Calculated properties

With r2SCAN, we obtain for the lanthanum aluminum rhodium oxide La2AlRhO6 (Fm-3m) a highest NQR transition frequency for O of 1.29 MHz.
With r2SCAN, we obtain for LiCa2MnH6 (Fm-3m) a highest NQR transition frequency for H of 0.047 MHz.
With r2SCAN+rVV10, we obtain for the silver hafnium sulfide Ag3HfS4 (P-43m) a highest NQR transition frequency for S of 7.59 MHz.